Computed values

Ga4N3Sb (P3m1) / LDA / density of states within about 0.2 eV of the Fermi energy 0.134 states/eV per atom
orthorhombic YGe₃ (Cmcm, No. 63), at 8 GPa / vdW-DF-cx / density of states within about 0.2 eV of the Fermi energy 0.290 states/eV per atom
tetragonal copper iron selenide (P4̄m2, No. 115), on the lattice of MnFeSe2 / LDA / density of states within about 0.2 eV of the Fermi energy 0.836 states/eV per atom / mean Fermi velocity ⟨vF⟩ 2.341 10⁵ m/s / spin polarization near the Fermi level -16.18 % / largest atomic spin magnetic moment 2.404 μB
tetragonal TiNbCoAl₅ (P4/mmm, No. 123) / HISS / density of states within about 0.2 eV of the Fermi energy 0.390 states/eV per atom